Crystal	Symmetry	Case	Theory	Result
TiMoC (110) surface	I41md, #109	film thickness 6.0 Å	hybrid DFT (HSE06)	DOS within ~0.2 eV of E_F 0.305 states/eV per atom
P42/mnm MgF2(100) on R-3 ZnSnF6(11-20)	-	-	r2SCAN+rVV10 with HSE06 band edges	VBM of MgF2 relative to ZnSnF6 0.0522 eV; CBM of MgF2 relative to ZnSnF6 3.36 eV